DFT results

Task: estimate the hybrid DFT (HSE06) result for a substitutional Cu impurity at the Pt site in TaMoRu3Pt3 [P-6m2, #187] (site fraction 1/9).
Answer: substitutional energy 1.1 eV

Task: estimate the DFT (r2SCAN) result for a substitutional Ga impurity at the Mg site in MgNi2O4 [I41/amd, #141] (site fraction 1/4).
Answer: substitutional energy 1.1 eV

Task: estimate the hybrid DFT (HSE06) result for S substituting for P (site 1 of 2) in AlB3P2As2 [P3m1] (1 in 8) (remark: doubtful: it includes the strain energy of another functional's geometry).
Answer: substitutional energy 1.8 eV

Task: estimate the r²SCAN+rVV10 result for W substituting for Zn in ZnTe [F-43m] (1 in 16).
Answer: substitutional energy 4.9 eV

Q: What does PET-OMAD-S (machine-learned potential) give for a substitutional Ca impurity at the Ba site in cubic perovskite BZO (site fraction 1/7)?
A: The substitutional energy is 0.7 eV.

Q: What does r²SCAN+SOC give for a substitutional Te impurity at the Bi site in Fr3Bi [Fm-3m, #225] (site fraction 1/8) (remark: doubtful: it includes the strain energy of another functional's geometry)?
A: The substitutional energy is -1.1 eV.

Q: What does rVV10 give for a substitutional Sb impurity at the Se site in NbW3S6Se2 [Imm2, #44] (site fraction 1/4)?
A: The substitutional energy is 2.0 eV.

Task: estimate the DFT-PBEsol result for Ba substituting for Y in tetragonal YC2 [I4/mmm] (1 in 8).
Answer: substitutional energy 2.5 eV

Q: What does MACE-MPA-0 (machine-learned potential) give for a substitutional Mg impurity at the Ag site (site 2 of 3) in Pt3Ag5 [P4/mmm, #123] (site fraction 1/20)?
A: The substitutional energy is -1.4 eV.

Q: What does PET-OMat-S (machine-learned potential) give for In substituting for Al (site 1 of 3) in Pd4NiAl5 [P4/mmm] (1 in 20)?
A: The substitutional energy is 1.1 eV.

Task: estimate the DFT (LDA) result for a substitutional Zn impurity at the Cu site in CuCNS [P63mc, #186] (site fraction 1/8) (remark: doubtful: it includes the strain energy of another functional's geometry).
Answer: substitutional energy 1.4 eV

Q: What does SOGGA give for Fe substituting for Co in Nb3Mo3CoAl [R3] (1 in 4) (remark: doubtful: it includes the strain energy of another functional's geometry)?
A: The substitutional energy is 0.0 eV.

Task: estimate the r²SCAN+D3(BJ) result for a substitutional Cd impurity at the Ag site (site 2 of 2) in Sc3PdAg3O8 [C2/m, #12] (site fraction 1/6) (remark: doubtful: the cells may differ in a second way, such as a distortion that only some of them made, so their differences needn't come from the stated change).
Answer: substitutional energy -1.1 eV

Task: estimate the hybrid DFT (HSE06) result for a substitutional Zn impurity at the Ga site in chalcopyrite copper gallium disulfide (site fraction 1/8) (remark: doubtful: it includes the strain energy of another functional's geometry).
Answer: substitutional energy 1.0 eV

Task: estimate the r²SCAN+D4 result for I substituting for Te (site 1 of 3) in MgCd5Te6 [P-4m2] (1 in 12).
Answer: substitutional energy 1.1 eV

Task: estimate the hybrid DFT (HSE06) result for a substitutional Hf impurity at the Ta site (site 1 of 4) in Ta8Nb2C5 [P-1, #2] (site fraction 1/16).
Answer: substitutional energy 0.0 eV

Q: What does hybrid DFT (HSE06) give for a substitutional Pb impurity at the Ga site (next to 4 Sb) in Ga3AlAsSb3 [Pmm2, #25] (site fraction 1/12) (remark: doubtful: it includes the strain energy of another functional's geometry)?
A: The substitutional energy is 1.8 eV.

Task: estimate the r²SCAN+SOC result for a substitutional Bi impurity at the Te site in Cu2CdSiS2Te2 [Fmm2, #42] (site fraction 1/8) (remark: doubtful: it includes the strain energy of another functional's geometry).
Answer: substitutional energy 1.5 eV

Q: What does rev-vdW-DF2 give for a substitutional Al impurity at the Sn site in cotunnite-type tin(II) chloride [Pnma, #62] (site fraction 1/8)?
A: The substitutional energy is 0.1 eV.

Task: estimate the SevenNet-l3i5 (machine-learned potential) result for a substitutional Pb impurity at the Al site in Fe6GaAl [P4/mmm, #123] (site fraction 1/4).
Answer: substitutional energy 2.8 eV